Calculated properties

Within r²SCAN, Y2Pt3Al4Si (P-4m2) is found to have a density of states at the Fermi level of 0.55 per eV per atom.

Within r²SCAN, CuPdSr (Imma, no. 74) is found to have a density of states at the Fermi level of 0.25 per eV per atom.

NbVAu (Fmm2) was studied in r²SCAN, where its density of states at the Fermi level equals 0.64 per eV per atom.

Ti2Rh3Pt3 (Pmmm) was studied in r²SCAN, where its density of states at the Fermi level equals 0.58 per eV per atom.